Compound & Symmetry & System & Theory & Remark & Result \\
\hline
Bi$_{12}$MoO$_{20}$ & I23 & - & r²SCAN+rVV10 & - & formation energy per atom -1.40 eV per atom \\
ordered Hf$_{0.5}$Zr$_{0.5}$TaGe & I4mm & - & WC & - & mean density of states in a window of roughly ±0.2 eV centred on E$_{F}$ 0.464 states/eV per atom \\
Ba$_{2}$SrSeO$_{6}$ & Fm$\bar{3}$m & with the lattice vectors of Ba$_{2}$CaSeO$_{6}$ & MN12-SX & - & calculated lowest direct band-gap energy E$_{dir}$ 5.562 eV \\
GaGeTe/GaS vdW heterojunction & - & - & HSE06 with r²SCAN's spin-orbit shift & - & calculated energy gap of the bottom layer 3.30 eV; calculated energy gap of the top layer 1.58 eV \\
francisite-type BiCu$_{3}$O$_{2}$(SeO$_{3}$)$_{2}$I & - & - & r²SCAN + spin-orbit coupling & - & spin-only saturation magnetization μ₀M_s 0.15 T \\
Y$_{2}$Cu$_{2}$O$_{5}$ & Pna2$_{1}$ & - & r²SCAN & - & net magnetic moment μ 0.00 Bohr magnetons per atom \\
AgCuAl$_{2}$S$_{4}$ & I$\bar{4}$2m & under 5 GPa & HSE & - & volumetric strain -5.655 % \\
ScZr$_{2}$Ru$_{5}$B$_{2}$ & P4/mbm & - & r²SCAN & - & Re ε$_{r}$ at 633 nm wavelength 7.9; imaginary permittivity ε″ at 633 nm 17 \\
BaAgAuF6 & C2 & - & r²SCAN+D3(BJ)-ATM & - & frequency of the lowest Γ-point optical mode (negative values denote imaginary frequencies) 56.22 1/cm \\
KAuCl4 & P21/c & - & r²SCAN+rVV10 & - & number of electrons in occupied 3p states per K atom 6.0; occupied K 3p band center relative to the valence band maximum -11.46 eV; number of electrons in occupied 5d states per Au atom 9.0; occupied Au 5d band center relative to the valence band maximum -3.67 eV; number of electrons in occupied 3p states per Cl atom 5.4; occupied Cl 3p band center relative to the valence band maximum -1.73 eV \\
Y3O2(SeO3)2Cl & Pnma & - & r²SCAN & - & Y-projected ⟨ω$_{ph}$⟩ 185 1/cm; Se-projected ⟨ω$_{ph}$⟩ 261 1/cm; Cl-projected ⟨ω$_{ph}$⟩ 165 1/cm; O-projected ⟨ω$_{ph}$⟩ 428 1/cm \\
In$_{4}$AlGaP$_{4}$Sb$_{2}$ & P1 & with the lattice vectors of In$_{4}$AlGaAs$_{4}$Sb$_{2}$ & GGA-PBEsol & - & frequency of the lowest Γ-point optical mode (negative values denote imaginary frequencies) 48.92 1/cm \\
RbCuTe & C2/m & - & r²SCAN+rVV10 & - & electron effective mass m* 0.24 m0 \\
FeSeS & Pmn2$_{1}$ & - & r²SCAN+rVV10 & - & formation energy per atom -0.43 eV per atom \\
Sc$_{3}$Pd$_{5}$In & P6$_{3}$/mcm & - & r²SCAN & - & ratio of absorption cross-section to particle volume for a small sphere suspended in water at wavelengths of 400 to 700 nm 20 μm²/μm³; ratio of absorption cross-section to particle volume for a small sphere suspended in water at wavelengths of 700 to 1350 nm 6.2 μm²/μm³ \\
Ca$_{3}$Rh$_{2}$Zn$_{4}$ & C2/m & - & r²SCAN & - & Re ε$_{r}$ at 633 nm wavelength -6.6; imaginary permittivity ε″ at 633 nm 17 \\
ordered In$_{1.5}$Ga$_{0.5}$ScP$_{3}$ & C222 & - & r²SCAN & - & electron effective mass m* 0.39 m0 \\
NaScBi$_{2}$O$_{6}$ & R3 & +3% biaxial strain parallel to (0001), zero out-of-plane strain & r²SCAN+D3(BJ) & - & frequency of the lowest Γ-point optical mode (negative values denote imaginary frequencies) 98.93 1/cm \\
SrMgO$_{2}$ & Pnma & - & r²SCAN & - & vibrational Helmholtz energy A$_{vib}$ at 50 K 58 meV atom⁻¹; vibrational Helmholtz energy A$_{vib}$ at 100 K 57 meV atom⁻¹; vibrational Helmholtz energy A$_{vib}$ at 200 K 48 meV atom⁻¹; vibrational Helmholtz energy A$_{vib}$ at 298 K 30 meV atom⁻¹; vibrational Helmholtz energy A$_{vib}$ at 600 K -62 meV atom⁻¹; vibrational Helmholtz energy A$_{vib}$ at 1000 K -240 meV atom⁻¹ \\
YMgAlS4 & Imma & at 600 K & r²SCAN & - & median mean free path of heat carriers 44 nm; median velocity of the phonons responsible for heat conduction 3.3 km s⁻¹; median heat-carrier lifetime 13 ps \\
Sr$_{2}$MnGe$_{2}$O$_{7}$ & P$\bar{4}$2$_{1}$m & - & r²SCAN+U & - & Weiss constant θ -9.3 K \\
LaGdO2Te & I4mm & - & r²SCAN & - & formation energy per atom -3.23 eV per atom \\
HfCoP & Pnma & - & r²SCAN + spin-orbit coupling & The undoped crystal's own electrons and holes change the coefficient by 10 μV/K or more up to 10²¹ per cm³ at 300 K, up to 10²¹ at 600 K and up to 10²¹ at 900 K, and the second set's often at heavier doping and lower temperature too. Those values, of which some even have their sign reversed, hang on the overlap, and on giving electrons and holes the same relaxation time. r2SCAN can close a real gap. HSE06 gives these bands no gap & c-axis Seebeck coefficient α$_{c}$ (undoped, T = 300 K) -77 μV/K; c-axis Seebeck coefficient α$_{c}$ (undoped, T = 600 K) -72 μV/K; c-axis Seebeck coefficient α$_{c}$ (undoped, T = 900 K) -70 μV/K \\
MgHfF$_{6}$ & R$\bar{3}$ & - & r²SCAN & - & formation energy per atom -4.00 eV per atom \\